With r²SCAN, we obtain for Ga7Ta3 (C2/m, monoclinic) a 400–700 nm absorption cross section per volume of a sphere in water in the small-particle limit of 11 μm²/μm³ and a 700–1350 nm absorption cross section per volume of a sphere in water in the small-particle limit of 4.3 μm²/μm³.